According to EAM (force field), orthorhombic PtNi (space group Pmmn, no. 59) has a volume of the conventional unit cell (4 atoms) of 50.75 Å³.

According to r2SCAN meta-GGA, monoclinic CaGe₃Se₄ (space group Pm, no. 6) has a volume of the conventional unit cell (Z = 1) of 198.0 Å³ and a volume per atom of 24.75 Å³.

At the DFT (PBEsol) level, tetragonal URuAl₅ (space group P4/mmm, no. 123) (remark: not the ground state) shows a volume of the conventional unit cell (7 atoms) of 123.8 Å³.

At the WC level, ScO2 (space group Immm) shows a volume of the conventional unit cell of 129.7 Å³ and a number of formula units Z of 4.

At the r2SCAN meta-GGA level, orthorhombic HfNb₂MoAs₄ (space group Pmm2, no. 25) shows a volume of the conventional unit cell of 141.4 Å³ and a number of formula units Z of 1.

According to r2SCAN+D3(BJ), rhombohedral BiAsSTe₂ (space group R3m, no. 160) has a volume of the conventional unit cell (hexagonal axes, 30 atoms) of 838.8 Å³.

According to r2SCAN meta-GGA, monoclinic La₃Co₂Si₃ (space group P2₁/m, no. 11) has a volume of the conventional unit cell (16 atoms) of 341.8 Å³.

According to r2SCAN+rVV10, monoclinic Ni₁₁IrTa₆Te₁₂ (space group Cm, no. 8) has a volume of the conventional unit cell of 1201 Å³ and a number of formula units Z of 2.

According to r2SCAN+rVV10, orthorhombic MnW₃B₈ (space group Fmmm, no. 69) (remark: not the ground state) has a volume of the conventional unit cell (Z = 4) of 414.3 Å³ and a volume per atom of 8.631 Å³.

At the DFT-LDA level, RbFeMo2O8 (space group P-3m1) shows a volume of the conventional unit cell (Z = 1) of 185.5 Å³.

According to non-SCC DFTB (tight binding), low cristobalite (silicon(IV) oxide) has a volume of the conventional unit cell (Z = 4) of 162.2 Å³ and a volume per atom of 13.52 Å³.

At the MACE-MPA-0 (machine-learned potential) level, orthorhombic K₂Pd₃Te₄ (space group Fddd, no. 70) shows a volume of the conventional unit cell of 2201 Å³, a number of formula units Z of 8 and a volume per atom of 30.57 Å³.

According to DFT (PBE), trigonal CdGeNP (space group P3m1, no. 156) has a volume of the conventional unit cell (Z = 1) of 75.08 Å³ and a volume per atom of 18.77 Å³.

According to DFT (PBE), spinel cadmium aluminum oxide has a volume of the conventional unit cell (Z = 8) of 609.0 Å³.

According to DFT (PBE), rhombohedral GaAlNSb (space group R3m, no. 160) has a volume of the conventional unit cell (hexagonal axes, 24 atoms) of 442.6 Å³ and a volume per atom of 18.44 Å³.

At the HSE06 hybrid DFT level, monoclinic Lu₂CoRhO₆ (space group P2₁/c, no. 14) shows a volume of the conventional unit cell of 209.2 Å³, a number of formula units Z of 2 and a volume per atom of 10.46 Å³.

At the DFT (PBEsol) level, hexagonal V₂GeC (space group P6₃/mmc, no. 194) shows a volume of the conventional unit cell (Z = 2) of 92.26 Å³.

According to r2SCAN+D3(BJ), CaBi2ZrO6 (space group R3) has a volume of the conventional unit cell (hexagonal axes) of 445.2 Å³ and a number of formula units Z of 3.

At the r2SCAN+rVV10 level, triclinic Cu₂InAlSeS₃ (space group P1, no. 1) shows a volume of the conventional unit cell of 162.1 Å³ and a number of formula units Z of 1.

At the DFT (PBEsol) level, trigonal Ti₅Mo (space group P3̄m1, no. 164) shows a volume of the conventional unit cell of 96.22 Å³, a number of atoms in the cell of 6 and a volume per atom of 16.04 Å³.

According to r2SCAN meta-GGA, trigonal Sn₂BO₃Br (space group P321, no. 150) has a volume of the conventional unit cell of 136.5 Å³ and a number of formula units Z of 1.

At the DFT (PBEsol) level, tetragonal TiCoAl₅ (space group P4/mmm, no. 123) shows a volume of the conventional unit cell of 104.9 Å³ and a number of formula units Z of 1.

At the WC level, hR24-tungsten triboride (space group R3̄m, no. 166) shows a volume of the conventional unit cell (hexagonal axes, Z = 6) of 219.5 Å³.

According to MACE-MPA-0 (machine-learned potential), MnP-type rhodium monogermanide has a volume of the conventional unit cell (8 atoms) of 123.7 Å³.

At the r2SCAN meta-GGA level, Ta3SiN4 (space group Pm-3m) shows a volume of the conventional unit cell of 84.72 Å³ and a number of formula units Z of 1.

According to DFT-LDA, monoclinic RbNa₂Sc₃Te₆ (space group Cm, no. 8) has a volume of the conventional unit cell of 699.2 Å³ and a number of atoms in the cell of 24.

At the r2SCAN+D3(BJ) level, TaSbO5 (space group P4/n) shows a volume of the conventional unit cell (Z = 2) of 184.2 Å³ and a volume per atom of 13.16 Å³.

According to vdW-DF3-opt1, hexagonal ZnMoN₂ (space group P6₃mc, no. 186) has a volume of the conventional unit cell (8 atoms) of 83.65 Å³.

According to PET-OMat-S (machine-learned potential), tetragonal MoWIr₄In₂ (space group P4/mmm, no. 123) has a volume of the conventional unit cell (8 atoms) of 129.2 Å³.

At the TPSS level, zinc blende indium monobismuthide shows a volume of the conventional unit cell of 315.8 Å³ and a number of atoms in the cell of 8.

At the HSE06 hybrid DFT level, monoclinic CaBiMgTaO₆ (space group Pc, no. 7) shows a volume of the conventional unit cell of 244.2 Å³ and a number of formula units Z of 2.

At the BEEF-vdW level, hexagonal FePtAl (space group P6₃/mmc, no. 194) shows a volume of the conventional unit cell of 85.74 Å³ and a number of formula units Z of 2.